Cu3PS4 (I-42m) was studied in r²SCAN (remark: signs depend on the cell's orientation), where its ionic contribution to the electro-optic coefficient r41 equals 0.37 pm/V and its ionic contribution to the electro-optic coefficient r63 equals 0.00 pm/V.

Within r²SCAN, Na2In2SiS6 (Cc) (remark: signs depend on the cell's orientation) is found to have an ionic contribution to the electro-optic coefficient r11 of -0.69 pm/V, an ionic contribution to the electro-optic coefficient r53 of 0.23 pm/V, an ionic contribution to the electro-optic coefficient r31 of 0.20 pm/V, an ionic contribution to the electro-optic coefficient r51 of -0.51 pm/V, an ionic contribution to the electro-optic coefficient r23 of -0.41 pm/V and an ionic contribution to the electro-optic coefficient r33 of -0.34 pm/V.

Within r2SCAN and r2SCAN+rVV10, GeAsP (P2_1) (remark: signs depend on the cell's orientation) is found to have an ionic contribution to the electro-optic coefficient r52 of 0.51 pm/V, an ionic contribution to the electro-optic coefficient r41 of 0.47 pm/V, an ionic contribution to the electro-optic coefficient r63 of -0.03 pm/V, an ionic contribution to the electro-optic coefficient r32 of -0.59 pm/V, an ionic contribution to the electro-optic coefficient r12 of -0.32 pm/V and an ionic contribution to the electro-optic coefficient r61 of 0.03 pm/V.

Within r²SCAN, ZrAsO4 (Cm) (remark: signs depend on the cell's orientation) is found to have an ionic contribution to the electro-optic coefficient r33 of -1.10 pm/V, an ionic contribution to the electro-optic coefficient r11 of 1.07 pm/V, an ionic contribution to the electro-optic coefficient r31 of -0.98 pm/V, an ionic contribution to the electro-optic coefficient r53 of -0.90 pm/V, an ionic contribution to the electro-optic coefficient r13 of -1.03 pm/V and an ionic contribution to the electro-optic coefficient r62 of -0.84 pm/V.

Cu2InAlSe2S2 (P1) was studied in r²SCAN (remark: signs depend on the cell's orientation), where its ionic contribution to the electro-optic coefficient r41 equals 1.12 pm/V, its ionic contribution to the electro-optic coefficient r52 equals 1.12 pm/V, its ionic contribution to the electro-optic coefficient r63 equals 1.10 pm/V, its ionic contribution to the electro-optic coefficient r51 equals 0.12 pm/V, its ionic contribution to the electro-optic coefficient r11 equals -0.05 pm/V and its ionic contribution to the electro-optic coefficient r13 equals 0.18 pm/V.

Within r²SCAN, SrLa3MgAlO8 (Amm2) (remark: signs depend on the cell's orientation) is found to have an ionic contribution to the electro-optic coefficient r42 of 3.32 pm/V, an ionic contribution to the electro-optic coefficient r33 of -2.40 pm/V, an ionic contribution to the electro-optic coefficient r23 of 2.29 pm/V, an ionic contribution to the electro-optic coefficient r13 of 1.51 pm/V and an ionic contribution to the electro-optic coefficient r51 of -0.09 pm/V.

Within r²SCAN, NaBaIrH6 (F-43m) (remark: signs depend on the cell's orientation) is found to have an ionic contribution to the electro-optic coefficient r41 of 1.49 pm/V.

NbN (I41md) was studied in r²SCAN (remark: signs depend on the cell's orientation), where its ionic contribution to the electro-optic coefficient r51 equals -0.09 pm/V, its ionic contribution to the electro-optic coefficient r13 equals -0.13 pm/V and its ionic contribution to the electro-optic coefficient r33 equals -0.29 pm/V.

Within r²SCAN, BeSeO3·H2O (P2_12_12_1) (remark: signs depend on the cell's orientation) is found to have an ionic contribution to the electro-optic coefficient r63 of 0.44 pm/V, an ionic contribution to the electro-optic coefficient r52 of 0.37 pm/V and an ionic contribution to the electro-optic coefficient r41 of 0.00 pm/V.

Within r2SCAN and r2SCAN+rVV10, SrCaAuSb (F-43m) (remark: signs depend on the cell's orientation) is found to have an ionic contribution to the electro-optic coefficient r41 of 0.36 pm/V.